Computed values

## Pr(HPO3)(H2PO2)·2H2O [P2_12_12_1], (001) facet, terminated by H over H and H, from the bulk band edges
HSE06 results
remark: 4f levels left out
surface electron affinity (EA): 0.13 eV

## Al2GaInO6 [C2/c], (001) facet, 5.2 Å thin film
HSE06 results
surface electron affinity (EA): 4.64 eV